First-principles data

triclinic Ba7Cu24ZrO32 (No. 1) was studied in PBEsol, where its volume of the unit cell (64 atoms) equals 908.2 Å³. CoNiSi4 (C2/m) was studied in PET-OMat-S (machine-learned potential), where its volume of the unit cell (12 atoms) equals 155.4 Å³. orthorhombic ZrPdSb (No. 62) was studied in r2SCAN, where its volume of the unit cell equals 236.9 Å³ and its number of atoms in the cell equals 12. orthorhombic Hf2BC3 (No. 44) was studied in r2SCAN, where its volume of the unit cell equals 113.6 Å³ and its number of formula units Z equals 2. Within r2SCAN+rVV10, C14H8AgN3O3 (P-1) is found to have a volume of the unit cell of 632.2 Å³, a number of atoms in the cell of 58 and a volume per atom of 10.90 Å³. Within PBEsol, orthorhombic Ca2MgAu2 (No. 71) is found to have a volume of the unit cell (Z = 2) of 237.8 Å³. Within r2SCAN, tetragonal Ag7Pd2 (No. 139) is found to have a volume of the unit cell of 301.1 Å³, a number of formula units Z of 2 and a volume per atom of 16.73 Å³. Within r2SCAN+SOC, cubic LaYRuPd (No. 216) is found to have a volume of the unit cell of 351.0 Å³ and a number of formula units Z of 4.